Calculated properties

formula  symmetry  case  functional  remark  result
monoclinic ZnBeSe2  Cm  CB electrons  r²SCAN+SOC  -  highest power factor over relaxation time (300 K) 10 ×10¹⁰ W/(m K² s); highest power factor over relaxation time (600 K) 30 ×10¹⁰ W/(m K² s); highest power factor over relaxation time (900 K) 58 ×10¹⁰ W/(m K² s)
tetragonal Ag2CuPTe4  I-4  CB electrons  r²SCAN+SOC  The undoped crystal's own electrons and holes change the coefficient by 10 μV/K or more up to 10¹⁹ per cm³ at 300 K, up to 10²⁰ at 600 K and up to 10²⁰ at 900 K, and the second set's often at heavier doping and lower temperature too. Those values, of which some even have their sign reversed, hang on the overlap, and on giving electrons and holes the same relaxation time. r2SCAN can close a real gap. HSE06 gives these bands a gap of 0.37 eV  highest power factor over relaxation time (with a coefficient of at least 100 microvolt per K, 600 K) 12 ×10¹⁰ W/(m K² s); highest power factor over relaxation time (with a coefficient of at least 100 microvolt per K, 900 K) 22 ×10¹⁰ W/(m K² s)
BiAlTeO6  P-31c  electrons  HSE06+SOC  -  highest power factor over relaxation time (with a coefficient of at least 100 microvolt per K, 300 K) 2.8 ×10¹⁰ W/(m K² s); highest power factor over relaxation time (with a coefficient of at least 100 microvolt per K, 600 K) 17 ×10¹⁰ W/(m K² s)
NaGeTaO5  C2/c  holes  HSE06+SOC  The holes are so heavy that they may hop rather than move in bands, which the calculation assumes  highest power factor over relaxation time (300 K) 15 ×10¹⁰ W/(m K² s); highest power factor over relaxation time (600 K) 24 ×10¹⁰ W/(m K² s); highest power factor over relaxation time (900 K) 26 ×10¹⁰ W/(m K² s)
rhombohedral InSbTe2  R3m  CB electrons  r²SCAN+SOC  The undoped crystal's own electrons and holes change the coefficient by 10 μV/K or more up to 10²⁰ per cm³ at 300 K, up to 10²⁰ at 600 K and up to 10²⁰ at 900 K, and the second set's often at heavier doping and lower temperature too. Those values, of which some even have their sign reversed, hang on the overlap, and on giving electrons and holes the same relaxation time. r2SCAN can close a real gap. HSE06 gives these bands no gap  highest power factor over relaxation time (300 K) 21 ×10¹⁰ W/(m K² s); highest power factor over relaxation time (600 K) 72 ×10¹⁰ W/(m K² s); highest power factor over relaxation time (900 K) 130 ×10¹⁰ W/(m K² s)
Sr6CaSn(BO3)6  R-3  holes  r²SCAN+SOC  The holes are so heavy that they may hop rather than move in bands, which the calculation assumes  highest power factor over relaxation time (300 K) 4.7 ×10¹⁰ W/(m K² s); highest power factor over relaxation time (600 K) 5.4 ×10¹⁰ W/(m K² s); highest power factor over relaxation time (900 K) 5.1 ×10¹⁰ W/(m K² s)
tetragonal cadmium indium selenide  I-42m  CB electrons  HSE06+SOC  -  highest power factor over relaxation time (300 K) 1.5 ×10¹⁰ W/(m K² s); highest power factor over relaxation time (600 K) 4.1 ×10¹⁰ W/(m K² s); highest power factor over relaxation time (900 K) 7.4 ×10¹⁰ W/(m K² s)
gamma-tungstia  -  CB electrons  HSE06+SOC  -  highest power factor over relaxation time (300 K) 13 ×10¹⁰ W/(m K² s); highest power factor over relaxation time (600 K) 28 ×10¹⁰ W/(m K² s); highest power factor over relaxation time (900 K) 43 ×10¹⁰ W/(m K² s)
monoclinic dimercury sulfate  P2/c  p-type carriers  HSE06+SOC  -  highest power factor over relaxation time (300 K) 3.3 ×10¹⁰ W/(m K² s); highest power factor over relaxation time (600 K) 8.9 ×10¹⁰ W/(m K² s); highest power factor over relaxation time (900 K) 15 ×10¹⁰ W/(m K² s)
ThFe4P12  Im-3  holes  r²SCAN+SOC  The undoped crystal's own electrons and holes change the coefficient by 10 μV/K or more up to 10¹⁸ per cm³ at 900 K, and the second set's often at heavier doping and lower temperature too. Those values hang on the gap, and on giving electrons and holes the same relaxation time. r2SCAN usually makes a gap too narrow. HSE06 gives these bands a gap of 1.05 eV  highest power factor over relaxation time (with a coefficient of at least 100 microvolt per K, 300 K) 2.2 ×10¹⁰ W/(m K² s); highest power factor over relaxation time (with a coefficient of at least 100 microvolt per K, 600 K) 7.1 ×10¹⁰ W/(m K² s)
hexagonal ZnWN2  P63/mmc  p-type carriers  HSE06+SOC  -  highest power factor over relaxation time (300 K) 3.1 ×10¹⁰ W/(m K² s); highest power factor over relaxation time (900 K) 18 ×10¹⁰ W/(m K² s)
monoclinic AgPb2Br5  C2/c  CB electrons  HSE06+SOC  -  highest power factor over relaxation time (300 K) 12 ×10¹⁰ W/(m K² s); highest power factor over relaxation time (600 K) 17 ×10¹⁰ W/(m K² s); highest power factor over relaxation time (900 K) 18 ×10¹⁰ W/(m K² s)
tetragonal ordered Mg0.2Cd0.8S  I-4  CB electrons  HSE06+SOC  -  highest power factor over relaxation time (300 K) 1.8 ×10¹⁰ W/(m K² s); highest power factor over relaxation time (600 K) 5.0 ×10¹⁰ W/(m K² s); highest power factor over relaxation time (900 K) 9.0 ×10¹⁰ W/(m K² s)
orthorhombic CdGeAsP  I212121  p-type carriers  r²SCAN+SOC  The undoped crystal's own electrons and holes change the coefficient by 10 μV/K or more up to 10¹⁸ per cm³ at 900 K, and the second set's often at heavier doping and lower temperature too. Those values hang on the gap, and on giving electrons and holes the same relaxation time. r2SCAN usually makes a gap too narrow. HSE06 gives these bands a gap of 1.07 eV  highest power factor over relaxation time (300 K) 9.0 ×10¹⁰ W/(m K² s); highest power factor over relaxation time (600 K) 31 ×10¹⁰ W/(m K² s); highest power factor over relaxation time (900 K) 55 ×10¹⁰ W/(m K² s)
orthorhombic barium metatitanate  C2221  p-type carriers  r²SCAN+SOC  -  highest power factor over relaxation time (300 K) 6.7 ×10¹⁰ W/(m K² s); highest power factor over relaxation time (600 K) 18 ×10¹⁰ W/(m K² s); highest power factor over relaxation time (900 K) 25 ×10¹⁰ W/(m K² s)
monoclinic ordered Sb2Te1.5Se1.5  Cm  CB electrons  HSE06+SOC  -  highest power factor over relaxation time (300 K) 2.6 ×10¹⁰ W/(m K² s); highest power factor over relaxation time (600 K) 15 ×10¹⁰ W/(m K² s); highest power factor over relaxation time (900 K) 33 ×10¹⁰ W/(m K² s)
hexagonal NaBaP  P-62m  p-type carriers  r²SCAN+SOC  -  highest power factor over relaxation time (with a coefficient of at least 100 microvolt per K, 300 K) 3.5 ×10¹⁰ W/(m K² s)
monoclinic Sr3Ga2As4  C2/c  p-type carriers  r²SCAN+SOC  -  highest power factor over relaxation time (300 K) 2.7 ×10¹⁰ W/(m K² s); highest power factor over relaxation time (600 K) 7.2 ×10¹⁰ W/(m K² s); highest power factor over relaxation time (900 K) 13 ×10¹⁰ W/(m K² s)
tetragonal iron trialuminide  P42/mnm  p-type carriers  HSE06+SOC  -  highest power factor over relaxation time (300 K) 6.4 ×10¹⁰ W/(m K² s); highest power factor over relaxation time (600 K) 16 ×10¹⁰ W/(m K² s); highest power factor over relaxation time (900 K) 27 ×10¹⁰ W/(m K² s)
C4H5AgN4S2  P-1  electrons  HSE06+SOC  -  highest power factor over relaxation time (300 K) 8.7 ×10¹⁰ W/(m K² s); highest power factor over relaxation time (600 K) 11 ×10¹⁰ W/(m K² s); highest power factor over relaxation time (900 K) 9.9 ×10¹⁰ W/(m K² s)
triclinic ordered In0.5Ga1.5O3  P-1  CB electrons  HSE06+SOC  -  highest power factor over relaxation time (300 K) 2.1 ×10¹⁰ W/(m K² s); highest power factor over relaxation time (600 K) 5.9 ×10¹⁰ W/(m K² s); highest power factor over relaxation time (900 K) 11 ×10¹⁰ W/(m K² s)
hexagonal SrZnSn  P63/mmc  CB electrons  r²SCAN+SOC  The undoped crystal's own electrons and holes change the coefficient by 10 μV/K or more up to 10²¹ per cm³ at 300 K, up to 10²¹ at 600 K and up to 10²¹ at 900 K, and the second set's often at heavier doping and lower temperature too. Those values hang on the overlap, and on giving electrons and holes the same relaxation time. r2SCAN can close a real gap. HSE06 gives these bands no gap  highest power factor over relaxation time (300 K) 14 ×10¹⁰ W/(m K² s); highest power factor over relaxation time (600 K) 40 ×10¹⁰ W/(m K² s); highest power factor over relaxation time (900 K) 53 ×10¹⁰ W/(m K² s)
orthorhombic Y2SeS2  Immm  p-type carriers  r²SCAN+SOC  -  highest power factor over relaxation time (300 K) 12 ×10¹⁰ W/(m K² s); highest power factor over relaxation time (600 K) 30 ×10¹⁰ W/(m K² s); highest power factor over relaxation time (900 K) 43 ×10¹⁰ W/(m K² s)
tetragonal CuAlSnSe4  I-4  p-type carriers  r²SCAN+SOC  The undoped crystal's own electrons and holes change the coefficient by 10 μV/K or more up to 10¹⁸ per cm³ at 900 K, and the second set's often at heavier doping and lower temperature too. Those values hang on the gap, and on giving electrons and holes the same relaxation time. r2SCAN usually makes a gap too narrow. HSE06 gives these bands a gap of 1.52 eV  highest power factor over relaxation time (300 K) 16 ×10¹⁰ W/(m K² s); highest power factor over relaxation time (600 K) 42 ×10¹⁰ W/(m K² s); highest power factor over relaxation time (900 K) 56 ×10¹⁰ W/(m K² s)
monoclinic TaSbO5  C2/c  p-type carriers  r²SCAN+SOC  -  highest power factor over relaxation time (300 K) 6.5 ×10¹⁰ W/(m K² s); highest power factor over relaxation time (600 K) 19 ×10¹⁰ W/(m K² s); highest power factor over relaxation time (900 K) 32 ×10¹⁰ W/(m K² s)
monoclinic SrAg2SiSe2S2  C2  CB electrons  HSE06+SOC  -  highest power factor over relaxation time (300 K) 2.1 ×10¹⁰ W/(m K² s); highest power factor over relaxation time (600 K) 7.4 ×10¹⁰ W/(m K² s); highest power factor over relaxation time (900 K) 16 ×10¹⁰ W/(m K² s)
triclinic C18H24CdN10O6  P-1  p-type carriers  r²SCAN+SOC  The holes are so heavy that they may hop rather than move in bands, which the calculation assumes  highest power factor over relaxation time (300 K) 3.6 ×10¹⁰ W/(m K² s); highest power factor over relaxation time (900 K) 3.5 ×10¹⁰ W/(m K² s)
monoclinic BaSb2  P21/m  CB electrons  r²SCAN+SOC  The undoped crystal's own electrons and holes change the coefficient by 10 μV/K or more up to 10²⁰ per cm³ at 300 K, up to 10²⁰ at 600 K and up to 10²¹ at 900 K, and the second set's often at heavier doping and lower temperature too. Those values hang on the overlap, and on giving electrons and holes the same relaxation time. r2SCAN can close a real gap  highest power factor over relaxation time (300 K) 9.9 ×10¹⁰ W/(m K² s); highest power factor over relaxation time (600 K) 33 ×10¹⁰ W/(m K² s); highest power factor over relaxation time (900 K) 54 ×10¹⁰ W/(m K² s)
α-titanium nitride iodide  Pmmn  p-type carriers  HSE06+SOC  -  highest power factor over relaxation time (300 K) 15 ×10¹⁰ W/(m K² s); highest power factor over relaxation time (600 K) 47 ×10¹⁰ W/(m K² s); highest power factor over relaxation time (900 K) 85 ×10¹⁰ W/(m K² s)
Ba4Bi2O  I4/mmm  electrons  r²SCAN+SOC  The undoped crystal's own electrons and holes change the coefficient by 10 μV/K or more up to 10¹⁸ per cm³ at 600 K and up to 10¹⁹ at 900 K, and the second set's often at heavier doping and lower temperature too. Those values hang on the gap, and on giving electrons and holes the same relaxation time. r2SCAN usually makes a gap too narrow. HSE06 gives these bands a gap of 0.48 eV  highest power factor over relaxation time (with a coefficient of at least 100 microvolt per K, 300 K) 2.2 ×10¹⁰ W/(m K² s); highest power factor over relaxation time (with a coefficient of at least 100 microvolt per K, 600 K) 6.0 ×10¹⁰ W/(m K² s)
rhombohedral ordered In1.5Al0.5O3  R-3  CB electrons  HSE06+SOC  -  highest power factor over relaxation time (300 K) 2.1 ×10¹⁰ W/(m K² s); highest power factor over relaxation time (600 K) 5.8 ×10¹⁰ W/(m K² s); highest power factor over relaxation time (900 K) 10 ×10¹⁰ W/(m K² s)
orthorhombic AuInSnS3  Cmcm  p-type carriers  r²SCAN+SOC  The undoped crystal's own electrons and holes change the coefficient by 10 μV/K or more up to 10¹⁸ per cm³ at 900 K, and the second set's often at heavier doping and lower temperature too. Those values hang on the gap, and on giving electrons and holes the same relaxation time. r2SCAN usually makes a gap too narrow. HSE06 gives these bands a gap of 1.26 eV  highest power factor over relaxation time (600 K) 15 ×10¹⁰ W/(m K² s); highest power factor over relaxation time (900 K) 28 ×10¹⁰ W/(m K² s)